We ran r2SCAN+rVV10 on TlHoSe2 (space group R-3m, No. 166) (at a temperature of 300 K) and found that its κL ∥ a (within one 100 nm grain) is 1.4 W/(m·K), its κL ∥ b (within one 100 nm grain) is 1.4 W/(m·K) and its single-grain lattice thermal conductivity κl (c axis, 100 nm grain) is 0.85 W/(m·K).
When SrO2 (space group Cmcm, No. 63) (-1% [100] uniaxial strain) is calculated with GGA-PBEsol, the lowest zone-centre optic mode frequency (negative when imaginary) is 99.38 cm^-1, the average electronic part of the relative permittivity is 2.868 and the long-wavelength index of refraction (isotropic average) is 1.693.
When ordered TiAuAl0.5Ga0.5 (space group P-4m2, No. 115) is calculated with r2SCAN+rVV10, the directional harmonic mean hole mass ⟨1/mh*⟩⁻¹ is 1.397 m_0.
When Ca2MgGe2O7 (space group P-421m) is calculated with r²SCAN, the average Ca Bader charge is 1.66 e, the average Mg Bader charge is 1.74 e, the average Ge Bader charge is 2.39 e and the average O Bader charge is -1.41 e.
We ran r²SCAN on alpha-AgGaO2 (space group R-3m, No. 166) (under uniaxial strain of +1.6% in the [0001] direction, other dimensions fixed) and found that its me* is 0.33 m_0.
When BaAuSe3 (space group P21/m) is calculated with r2SCAN with spin–orbit coupling (remark: The undoped crystal's own electrons and holes change the coefficient by 10 μV/K or more up to 10²¹ per cm³ at 300 K, up to 10²¹ at 600 K and up to 10²¹ at 900 K, and the second set's often at heavier doping and lower temperature too. Those values, of which some even have their sign reversed, hang on the overlap, and on giving electrons and holes the same relaxation time. r2SCAN can close a real gap. HSE06 gives these bands no gap), the intrinsic carrier concentration at room temperature is 2.7e+21 per cm³, the intrinsic carrier concentration at 600 K is 2.8e+21 per cm³ and the intrinsic carrier concentration at 900 K is 2.8e+21 per cm³.
We ran r²SCAN on Y3Ni2 (space group Cmmm) and found that its incompressibility is 65 GPa.
When Li on Mg's site in YMgAlSe4 (space group Imma) is calculated with r2SCAN+rVV10 with HSE06 band edges (remark: further charges may be stable), the number of unpaired electrons (q = 0) is 1 and the number of unpaired electrons (q = -1) is 0.00.